We ran r2SCAN meta-GGA on Eu2PdTl (P4/mmm) and found that its unit cell volume is 108.0 Å³, its number of formula units Z is 1 and its volume per atom is 27.01 Å³.
When wurtzite zinc telluride (P6_3mc) is calculated with HSE06 hybrid DFT, the unit cell volume (Z = 2) is 116.3 Å³.
When SrTi(PO4)2 (C2/c) is calculated with r2SCAN+rVV10, the unit cell volume is 613.0 Å³, the number of formula units Z is 4 and the volume per atom is 12.77 Å³.
When ordered Si2.5Sn1.5C (Cm) is calculated with DFT (PBEsol), the conventional cell volume is 370.5 Å³ and the number of atoms in the cell is 20.
We ran r2SCAN meta-GGA on Ti2W (P-3m1) and found that its volume of the conventional unit cell is 48.96 Å³, its number of formula units Z is 1 and its volume per atom is 16.32 Å³.
We ran r2SCAN meta-GGA on the hafnium telluride Hf2Te (C2/m) and found that its volume of the conventional unit cell (24 atoms) is 577.2 Å³.
We ran r2SCAN-L on cubic perovskite MoBaO3 (Pm-3m) and found that its conventional cell volume (5 atoms) is 66.35 Å³.
We ran SevenNet-l3i5+D3(BJ) (machine-learned potential) on B2PSb (R3m) and found that its unit cell volume (hexagonal axes) is 342.3 Å³, its number of atoms in the cell is 24 and its volume per atom is 14.26 Å³.